Formula & Symmetry & System & Functional & Remark & Result \\
\hline
4H-carborundum & - & interstitial Mn, at the chemical potential limit most favorable to the defect & r2SCAN with HSE06 band edges & further charges may be stable & E_f(q = -2, E_F = E_VBM) 12.02 eV; E_f(q = -3, E_F = E_VBM) 15.68 eV \\
Ba2CaBi2 & Cmc21 & Bi vacancy, site 4a at 0 0.18 0.74, in the growth that favours it most & r2SCAN+rVV10 with HSE06 band edges & - & E_f(q = +3, E_F = E_VBM) 0.38 eV; E_f(q = +2, E_F = E_VBM) 0.09 eV; E_f(q = +1, E_F = E_VBM) 0.62 eV; E_f(q = 0, E_F = E_VBM) 1.79 eV; E_f(q = -1, E_F = E_VBM) 3.80 eV \\
Pd3Rb2Se4 & Fddd & Sr substitutional on Rb, at the chemical potential limit most favorable to the defect & r2SCAN+rVV10 with HSE06 band edges & further charges may be stable & E_f(q = +1, E_F = E_VBM) 0.44 eV \\
Rb2CdCl4 & I4/mmm & interstitial H, in the growth that favours it most & r2SCAN+rVV10 with HSE06 band edges & - & E_f(q = +1, E_F = E_VBM) -0.93 eV; E_f(q = -1, E_F = E_VBM) 5.47 eV \\
SnZn2Se4 & I-4 & Se-on-Sn antisite defect, at the chemical potential limit most favorable to the defect & r2SCAN+rVV10 with HSE06 band edges & - & E_f(q = +1, E_F = E_VBM) 1.20 eV; E_f(q = 0, E_F = E_VBM) 1.45 eV; E_f(q = -1, E_F = E_VBM) 2.84 eV; E_f(q = -2, E_F = E_VBM) 4.68 eV \\
CdMg5S6 & C2/m & Li substitutional on Cd, at the chemical potential limit most favorable to the defect & r2SCAN with HSE06 band edges & - & E_f(q = +1, E_F = E_VBM) 0.62 eV; E_f(q = -1, E_F = E_VBM) 0.94 eV \\
TiCuNaS3 & Pnma & Cu-on-Ti antisite defect, at the chemical potential limit most favorable to the defect & r2SCAN with HSE06 band edges & - & E_f(q = -2, E_F = E_VBM) 2.15 eV \\
Bi2TbO4Br & P4/mmm & Se substitutional on Br, at the chemical potential limit most favorable to the defect & r2SCAN with HSE06 band edges & - & E_f(q = 0, E_F = E_VBM) 0.49 eV; E_f(q = -1, E_F = E_VBM) 1.58 eV \\
β-tungstic oxide & Pbcn & native O interstitial, at the chemical potential limit most favorable to the defect & r2SCAN with HSE06 band edges & further charges may be stable & E_f(q = +2, E_F = E_VBM) -0.54 eV; E_f(q = +1, E_F = E_VBM) 1.16 eV; E_f(q = 0, E_F = E_VBM) 2.83 eV; E_f(q = -1, E_F = E_VBM) 5.59 eV; E_f(q = -2, E_F = E_VBM) 7.50 eV \\
Cd4ZnTe5 & R3m & Al on Zn's site, in the growth that favours it most & r2SCAN+rVV10 with HSE06 band edges & - & E_f(q = +1, E_F = E_VBM) -0.81 eV; E_f(q = 0, E_F = E_VBM) 0.75 eV; E_f(q = -1, E_F = E_VBM) 3.00 eV \\
CdCu2SiSe4 & Pmn21 & Mg substitutional on Cu, at the chemical potential limit most favorable to the defect & r2SCAN with HSE06 band edges & further charges may be stable & E_f(q = +1, E_F = E_VBM) -0.08 eV; E_f(q = 0, E_F = E_VBM) 1.47 eV \\
ordered CdSe0.75S0.25 & Pmn21 & Se-site vacancy, Wyckoff 2a (0, 0.16, 0.62), at the chemical potential limit that most favors the defect & r2SCAN+rVV10 with HSE06 band edges & further charges may be stable & E_f(q = +2, E_F = E_VBM) -0.51 eV; E_f(q = +1, E_F = E_VBM) 0.92 eV; E_f(q = 0, E_F = E_VBM) 1.39 eV \\
In2Ag2Te3S & C2 & Te-on-S antisite defect, at the chemical potential limit most favorable to the defect & r2SCAN+rVV10 with HSE06 band edges & - & E_f(q = 0, E_F = E_VBM) -0.10 eV \\
Tl2GeSe3 & P-1 & Se-site vacancy, 2i site, fractional coordinates 0.24, 0.78, 0.08, growth regime where this defect forms most readily & r2SCAN+rVV10 with HSE06 band edges & further charges may be stable; From another starting structure this defect rearranged the whole cell, so a lower form exists, its energies are upper limits, and its levels may be wrong & E_f(q = +2, E_F = E_VBM) 0.69 eV; E_f(q = +1, E_F = E_VBM) 0.75 eV; E_f(q = 0, E_F = E_VBM) 0.78 eV \\
B-tantalum(V) oxide & C2/c & Ir substitutional on Ta, at the chemical potential limit most favorable to the defect & r2SCAN with HSE06 band edges & - & E_f(q = 0, E_F = E_VBM) 1.75 eV; E_f(q = -1, E_F = E_VBM) 4.07 eV; E_f(q = -2, E_F = E_VBM) 6.84 eV \\
Bi4Ti3O12 & Pc & interstitial Ti, in the growth that favours it most & r2SCAN with HSE06 band edges & further charges may be stable & E_f(q = +4, E_F = E_VBM) -6.38 eV; E_f(q = +3, E_F = E_VBM) -3.48 eV \\
Sm2O2CN2 & P-3m1 & interstitial H, at the chemical potential limit most favorable to the defect & r2SCAN with HSE06 band edges & - & E_f(q = +1, E_F = E_VBM) -0.83 eV; E_f(q = -1, E_F = E_VBM) 4.70 eV \\
SrIn2Se4 & Fddd & Li on Sr's site, site 16f at 0.12 0.37 0.12, in the growth that favours it most & r2SCAN+rVV10 with HSE06 band edges & further charges may be stable & E_f(q = 0, E_F = E_VBM) 1.54 eV; E_f(q = -1, E_F = E_VBM) 2.06 eV \\
CdCu2GeTe2Se2 & C2 & Mg substitutional on Cu, at the chemical potential limit most favorable to the defect & r2SCAN+rVV10 with HSE06 band edges & - & E_f(q = +1, E_F = E_VBM) 0.40 eV; E_f(q = 0, E_F = E_VBM) 1.17 eV \\
MgBa3Sb2O9 & P63/mmc & Mg-site vacancy, at the chemical potential limit most favorable to the defect & r2SCAN with HSE06 band edges & - & E_f(q = +4, E_F = E_VBM) 2.64 eV; E_f(q = +2, E_F = E_VBM) 2.85 eV; E_f(q = -1, E_F = E_VBM) 5.07 eV; E_f(q = -2, E_F = E_VBM) 6.19 eV \\
MgSn2O5 & Cmcm & interstitial O, in the growth that favours it most & r2SCAN with HSE06 band edges & - & E_f(q = +2, E_F = E_VBM) 0.72 eV; E_f(q = +1, E_F = E_VBM) 1.50 eV; E_f(q = 0, E_F = E_VBM) 2.59 eV; E_f(q = -1, E_F = E_VBM) 5.72 eV; E_f(q = -2, E_F = E_VBM) 8.48 eV \\
CdAl4As4Se & R3m & As on Se's site, in the growth that favours it most & r2SCAN with HSE06 band edges & further charges may be stable & E_f(q = 0, E_F = E_VBM) 0.77 eV; E_f(q = -1, E_F = E_VBM) 1.50 eV \\
Sc2(SeO3)3 (scandium(III) selenite) & P63/m & F substitutional on O, 12i site, fractional coordinates 0.17, 0.75, 0.58, growth regime where this defect forms most readily & r2SCAN with HSE06 band edges & - & E_f(q = +1, E_F = E_VBM) -1.31 eV; E_f(q = 0, E_F = E_VBM) 1.39 eV; E_f(q = -1, E_F = E_VBM) 4.92 eV \\
C13H8AgF3N2O3S2 & P-1 & O-site vacancy, chemical potentials from equilibrium with the compound's decomposition products, position 2i, (x, y, z) = (0.29, 0.53, 0.64) & r2SCAN+rVV10 with HSE06 band edges & - & E_f(q = +1, E_F = E_VBM) 1.03 eV; E_f(q = 0, E_F = E_VBM) 0.70 eV \\